Task: estimate the PBE result for SnPbSi4Ge6 [Cm].
Answer: unit cell volume (24 atoms) 596.0 Å³

Task: estimate the HSE06 result for magnesium zinc oxide (MgZn$_{5}$O$_{6}$) [P31m].
Answer: unit cell volume (12 atoms) 143.0 Å³

Q: What does r²SCAN+rVV10 give for Ba7As3 [P63mc]?
A: The unit cell volume (20 atoms) is 845.0 Å³ and the volume per atom is 42.25 Å³.

Task: estimate the PBEsol result for Pd$_{2}$GeSi [Pmc2$_{1}$].
Answer: unit cell volume 121.4 Å³ and number of formula units Z 2